First-principles data

1. ordered Rb0.5Na0.5F (space group P4/nmm): r²SCAN E_above_hull 46 meV/atom, cohesive energy of the solid 3.76 eV atom⁻¹, theoretical density 3.40 g cm⁻³
2. InCd2TlCl6 (space group C2/c): r2SCAN+rVV10 E_above_hull 83 meV/atom, cohesive energy of the solid 2.80 eV atom⁻¹, theoretical density 4.49 g cm⁻³, formation energy E_f calculated with spin–orbit coupling (SOC) -1.220 eV atom⁻¹
3. TcPO5 (space group C2/c): r²SCAN E_above_hull 0.0 meV/atom, cohesive energy of the solid 5.36 eV atom⁻¹, theoretical density 3.46 g cm⁻³
4. CsAmPS4 (space group P21/m): r2SCAN+rVV10 E_above_hull 25 meV/atom, cohesive energy of the solid 4.06 eV atom⁻¹, theoretical density 4.78 g cm⁻³, formation energy E_f calculated with spin–orbit coupling (SOC) -1.287 eV atom⁻¹
5. VK3Te2Se2 (space group Fmm2): r2SCAN+rVV10 E_above_hull 50 meV/atom, cohesive energy of the solid 3.32 eV atom⁻¹, theoretical density 3.56 g cm⁻³, formation energy E_f calculated with spin–orbit coupling (SOC) -1.051 eV atom⁻¹
6. Ca2SnGeTe4 (space group P2/m): r2SCAN+rVV10 E_above_hull 86 meV/atom, cohesive energy of the solid 3.71 eV atom⁻¹, theoretical density 5.24 g cm⁻³, formation energy E_f calculated with spin–orbit coupling (SOC) -0.955 eV atom⁻¹
7. rock-salt lead telluride (space group Fm-3m): r2SCAN+rVV10 E_above_hull 0.0 meV/atom, cohesive energy of the solid 3.29 eV atom⁻¹, theoretical density 8.13 g cm⁻³, formation energy E_f calculated with spin–orbit coupling (SOC) -0.394 eV atom⁻¹ [lab value: cohesive energy 465 kJ/mol (heats of formation), density 8.16 g/cm³ (altaite, 293 K), formation enthalpy -70.7 kJ/mol (298 K)]
8. TiPdNi2O6 (space group R3): r2SCAN+U E_above_hull 53 meV/atom, theoretical density 6.01 g cm⁻³
9. Zn2HgCs2Cl6 (space group P-1): r2SCAN+rVV10 E_above_hull 84 meV/atom, cohesive energy of the solid 2.84 eV atom⁻¹, theoretical density 3.64 g cm⁻³, formation energy E_f calculated with spin–orbit coupling (SOC) -1.605 eV atom⁻¹
10. VAlTlF6 (space group Imma): r2SCAN+U E_above_hull 0.0 meV/atom, theoretical density 5.13 g cm⁻³, formation energy E_f calculated with spin–orbit coupling (SOC) -3.169 eV atom⁻¹
11. Ba2InTiTe5 (space group Cmc21): r2SCAN+rVV10 E_above_hull 38 meV/atom, cohesive energy of the solid 4.01 eV atom⁻¹, theoretical density 5.75 g cm⁻³, formation energy E_f calculated with spin–orbit coupling (SOC) -1.275 eV atom⁻¹
12. NpAgLiBr6 (space group P-31c): r2SCAN+U E_above_hull 7 meV/atom, theoretical density 5.19 g cm⁻³
13. Np3CeO8 (space group Cmmm): r2SCAN+U E_above_hull 0.0 meV/atom, theoretical density 10.11 g cm⁻³
14. Ba(OH)Cl·4H2O (space group P-1): r2SCAN+rVV10 E_above_hull 7 meV/atom, cohesive energy of the solid 3.84 eV atom⁻¹, theoretical density 2.57 g cm⁻³
15. K2SiH2F4 (space group C2/m): r²SCAN E_above_hull 0.0 meV/atom, cohesive energy of the solid 3.98 eV atom⁻¹, theoretical density 2.59 g cm⁻³
16. Br2F5 (space group P-1): r2SCAN+rVV10 E_above_hull 44 meV/atom, cohesive energy of the solid 1.93 eV atom⁻¹, theoretical density 3.60 g cm⁻³
17. VAl2S4 (space group C2/m): r²SCAN E_above_hull 20 meV/atom, cohesive energy of the solid 4.63 eV atom⁻¹, theoretical density 3.21 g cm⁻³
18. ZnAlON (space group Pca21): r²SCAN E_above_hull 65 meV/atom, cohesive energy of the solid 4.80 eV atom⁻¹, theoretical density 4.23 g cm⁻³
19. SnMgAg2Te4 (space group I-42m): r2SCAN+rVV10 E_above_hull 42 meV/atom, cohesive energy of the solid 3.04 eV atom⁻¹, theoretical density 5.46 g cm⁻³, formation energy E_f calculated with spin–orbit coupling (SOC) -0.334 eV atom⁻¹
20. Cs3Mn2Br7 (space group I4/mmm): r2SCAN+U+rVV10 E_above_hull 14 meV/atom, theoretical density 4.34 g cm⁻³
21. PdCuKO2 (space group Imma): r²SCAN E_above_hull 35 meV/atom, cohesive energy of the solid 3.80 eV atom⁻¹, theoretical density 4.77 g cm⁻³
22. C12H10O2S2 (space group P21/c): r2SCAN+rVV10 E_above_hull 209 meV/atom, cohesive energy of the solid 5.02 eV atom⁻¹, theoretical density 1.56 g cm⁻³
23. BaNd2CuO5 (space group P4/mbm): r²SCAN (remark: 4f levels left out) E_above_hull 0.0 meV/atom, theoretical density 7.19 g cm⁻³, total moment (4f moments not included) 1 μB per formula unit
24. BaMg(CO3)2 (barium magnesium carbonate) (space group R-3m): r²SCAN E_above_hull 2 meV/atom, cohesive energy of the solid 5.93 eV atom⁻¹, theoretical density 3.86 g cm⁻³ [lab value: BaMg(CO3)2 (norsethite, R32): density 3.838 g/cm³ (powder, X-ray density)]
25. CoCaTeO6 (space group Cc): r2SCAN+U E_above_hull 7 meV/atom, theoretical density 4.87 g cm⁻³, formation energy E_f calculated with spin–orbit coupling (SOC) -1.700 eV atom⁻¹
26. KCu2CrCl8 (space group P-1): r2SCAN+U+rVV10 E_above_hull 36 meV/atom, theoretical density 2.89 g cm⁻³
27. ZnBiCsTe3 (space group Cmcm): r2SCAN+rVV10 E_above_hull 1 meV/atom, cohesive energy of the solid 2.77 eV atom⁻¹, theoretical density 6.02 g cm⁻³, formation energy E_f calculated with spin–orbit coupling (SOC) -0.637 eV atom⁻¹
28. RuTl6F12 (space group P-1): r²SCAN E_above_hull 43 meV/atom, cohesive energy of the solid 3.52 eV atom⁻¹, theoretical density 7.03 g cm⁻³, formation energy E_f calculated with spin–orbit coupling (SOC) -1.924 eV atom⁻¹
29. C12H12CoN8O2 (space group P21/c): r2SCAN+rVV10 E_above_hull 294 meV/atom, cohesive energy of the solid 4.88 eV atom⁻¹, theoretical density 1.85 g cm⁻³
30. TiFr2Te3 (space group Cmcm): r2SCAN+rVV10 E_above_hull 0.0 meV/atom, theoretical density 5.62 g cm⁻³, formation energy E_f calculated with spin–orbit coupling (SOC) -1.108 eV atom⁻¹
31. Sb3TeCl7 (space group Cm): r2SCAN+rVV10 E_above_hull 74 meV/atom, cohesive energy of the solid 2.70 eV atom⁻¹, theoretical density 3.46 g cm⁻³, formation energy E_f calculated with spin–orbit coupling (SOC) -0.869 eV atom⁻¹
32. PtO2 (platinum dioxide) (space group R-3m): r2SCAN+rVV10 E_above_hull 78 meV/atom, cohesive energy of the solid 4.53 eV atom⁻¹, theoretical density 10.65 g cm⁻³, formation energy E_f calculated with spin–orbit coupling (SOC) -0.621 eV atom⁻¹ [lab value: PtO2 (phase not stated): density 10200 kg/m³, or 10.2 g/cm³ (298 K), formation enthalpy -133.3 kJ/mol]